DFT results

With HSE, we obtain for Hf2ZrNi4As4 [I-42m, no. 121] (remark: doubtful: it includes the strain energy of another functional's geometry) a heat of formation of -0.85 eV atom⁻¹.
Calculations on the (101) surface plane of Ti4Ru5Al [P4/mmm, no. 123] (d_slab = 11.9 Å) with r²SCAN yield a γ_surf of 3.11 J/m².
With r²SCAN, we obtain for Hf2Cr3Ir [P6_3/mmc, no. 194] a local magnetic moment on Hf of -0.15 Bohr magnetons and a local magnetic moment on Ir of 0.04 Bohr magnetons.
With TPSS, we obtain for TaCrC [P3m1, no. 156] a density of states within about 0.2 eV of the Fermi energy of 0.436 states/eV per atom and a mean Fermi speed of 3.907 10⁵ m/s.
Calculations on the (11-20) surface of La6ZnGe2S14 [P3] (ending in La over La and S and, on the other side, ending in La over LaS) with r²SCAN yield a mean specific surface energy of 0.77 J/m², a depth of empty surface states below the conduction band minimum of 0.61 eV and an average isotropic surface stress (positive = tensile) of 0.3 N/m.
With r²SCAN, we obtain for the (001) surface of RbY(SeO3)Cl2 [P-1] (ending in Rb over Cl, Cl, Se, O and O) a surface relaxation Δz of the outer Rb atoms (relative to the slab center, outward positive) of -0.25 Å.
Calculations on InGaCuO4 [R3m] with HSE yield a net magnetization of 0.14 μB/atom.
Calculations on Ni4GaGe [Pmc2_1, no. 26] with r²SCAN+rVV10 yield a volume of 11.3 Å³ per atom.
With r²SCAN with HSE06 band edges, we obtain for NbB on c-BN(110) (remark: this method failed its lab check) an n-type barrier height of 3.20 eV and a p-type barrier height of 2.58 eV.
Calculations on Ti2NbCo3 [Amm2] with optPBE-vdW yield a net magnetization of 0.44 μB/atom.
With LDA, we obtain for the (101) surface of La3Ti2N6 [I4/mmm] (11.6 Å film) a work function φ of 4.37 eV.
With r²SCAN with HSE06 band edges, we obtain for crystalline Hf3WC4 on amorphous Al2O3 with 2 O/nm² between them (remark: a learned potential made the glass; doubtful) a p-type barrier height of 3.371 eV.
Calculations on Ca3Mn2Si4O14 [C2/c, no. 15] with r²SCAN+U yield a vibrational free energy F_vib at T = 50 K of 84 meV per atom, a vibrational free energy F_vib at T = 100 K of 83 meV per atom, a vibrational free energy F_vib at T = 200 K of 76 meV per atom, a vibrational free energy F_vib at T = 298 K of 62 meV per atom, a vibrational free energy F_vib at T = 600 K of -12 meV per atom and a vibrational free energy F_vib at T = 1000 K of -163 meV per atom.
With r²SCAN, we obtain for Fe13Ga3 [Amm2] an elongation of the crystal's equilibrium form of 1.018, an equilibrium morphology flatness of 1.02, a proportion of the equilibrium particle surface occupied by the dominant facet type of 29 %, a Wulff-shape surface energy Σγ_hkl A_hkl/ΣA_hkl of 2.11 J/m², a formation energy of a 5 nm nanoparticle of 0.118 eV atom⁻¹ and a sphericity of the equilibrium crystal shape of 0.95.
With r²SCAN, we obtain for TaFe5Pt6 [Cmmm] a D(EF) with spin-orbit interaction of 0.52 per eV per atom and an E_coh with spin-orbit coupling of 5.54 eV atom⁻¹.
With r²SCAN, we obtain for Y4SiN3 [P6_3/mmc, no. 194] a Vzz(Si) of -9.56 ×10²¹ V/m² and a quadrupole asymmetry parameter for silicon of 0.00.